Calculated properties

crystal	space group	theory	Debye temperature from elastic wave velocities [K]
Co5 Ru1 Ta2	#65	r²SCAN	482.5
In1 Y2 Zn1	#123	GGA-PBEsol	277.5
CdTaNi2	P4/mmm	GGA-PBEsol	302.4
Ba2NI	R-3m	GGA-PBEsol	189.8
Ba4In2TeSe7	P1	PET-OMAD-S (machine-learned potential)	169.6
As1 La1 S4	#88	r²SCAN	273.0
C1 Ge4	#12	PET-OMat-S (machine-learned potential)	395.8